Computed values

| Formula | Symmetry | Functional | Remark | Result |
|---|---|---|---|---|
| TlInS2 | R-3m | rev-vdW-DF2 | - | net moment 0.00 μB/formula unit |
| SrPt3In2 | P6/mmm, No. 191 | r²SCAN | - | total magnetic moment per formula unit 0.00 μB |
| CuCoCr2Te6 | R3m, No. 160 | r²SCAN+rVV10 | - | total spin moment 5.53 μB/formula unit |
| Rb2MnTiBr6 | Pmma | r²SCAN+U+rVV10 | - | magnetic moment 0.00 μB/formula unit |
| ZnCo3Te4O12 | P-1, No. 2 | r²SCAN+rVV10 | not the ground state | magnetic moment per formula unit 9.0 μB |
| CuGaTeSe | Cc, No. 9 | r²SCAN | - | total magnetic moment 0.00 μB/formula unit |
| MnSb2Se5 | P21/m, No. 11 | r²SCAN+rVV10 | the magnetic order is undecided | total magnetic moment 3.02 μB/formula unit |
| half-Heusler TiIrSb | F-43m, No. 216 | r²SCAN | - | total magnetic moment per formula unit 0.00 μB |